Calculated properties

At the r2SCAN shifted to the HSE06 gap level, Tl4BiPa3O12 in Im-3m, cubic shows a static refractive index n(0) of 2.39, a clamped-ion dielectric permittivity ε(∞) of 5.71, a n(589 nm) of 2.54, a lowest photon energy with direct absorption coefficient α_dir ≥ 1 μm⁻¹ of 1.82 eV, a theoretical absorption edge offset above Eg of 0.03 eV and a lowest photon energy with direct absorption coefficient α_dir ≥ 10 μm⁻¹ of 3.70 eV. According to r2SCAN+rVV10, C4H8ErNO8 in P2_1, monoclinic has a Vzz(N) of 1.07 ×10²¹ V/m², a N quadrupolar asymmetry parameter ηQ of 0.23, a N quadrupolar coupling magnitude of 0.530 MHz and a position of the highest-frequency peak in the nitrogen NQR spectrum of 0.428 MHz. According to r2SCAN, Ca2LaIn in P4/mmm, tetragonal has a shortest Ca–Ca bond length of 3.53 Å and a closest La–In contact distance of 3.53 Å. According to r2SCAN+rVV10, Cu2CrSe4 in P-42m, tetragonal has an E_exf per unit area of 21.4 meV/Å^2, an E_exf of 88 meV/atom, an exfoliation energy from a more stable stacking of 23.3 meV/Å^2 and a monolayer E_vac − E_VBM of 5.10 eV. According to r2SCAN+rVV10, F-43m InAs(110) with a Cc Cu2SiSe3(010) overlayer has a separation work of 0.49 J/m², a shortest film–substrate distance of 2.38 Å and an interface dipole Δ of 0.30 eV. At the r2SCAN+rVV10 level, Cs2NiAs2 in Cmcm shows an As quadrupolar coupling magnitude of 138 MHz and a position of the highest-frequency peak in the arsenic NQR spectrum of 68.9 MHz. According to r2SCAN with HSE06 band edges, a dysprosium-for-cadmium substitution (Dy_{Cd}) in Cd3SiO5 (tricadmium silicate) in P4/nmm, tetragonal (Wyckoff position 4d (0, 0, 0), growth conditions most favorable for the defect) (remark: further charges may be stable) has an E_form at the VBM (q = +1) of -2.19 eV and an E_form at the VBM (q = 0) of 0.31 eV. According to r2SCAN, LaPdAl4Ge2 in R-3m, rhombohedral has a closest Pd–Al contact distance of 2.52 Å, a closest Al–Ge contact distance of 2.59 Å and a closest La–Ge contact distance of 3.09 Å. At the r2SCAN+rVV10 shifted to the HSE06 gap level, Cs2AgPuCl6 in Fm-3m, cubic shows a lowest photon energy with direct absorption coefficient α_dir ≥ 10 μm⁻¹ of 4.86 eV and a coefficient of direct absorption for 589 nm light of 0.00 per μm. According to LDA, Sc7Ni2Te2 in Imm2, orthorhombic (uniaxial strain ε = +3% along [100]) has a density of states N(E) averaged over approximately EF ± 0.4 eV of 1.026 states/eV per atom. At the r2SCAN level, TlPuO4 in P2_1/c, monoclinic shows an energy above the ground-state hull of 96 meV/atom, a cohesive energy per atom of 4.80 eV/atom, a theoretical density of 8.46 g/cm³ and a DFT+SOC formation energy of -2.068 eV/atom. According to r2SCAN, K3Sr2TcO6 in C2/m, monoclinic has an average electron effective mass of 47.00 m0.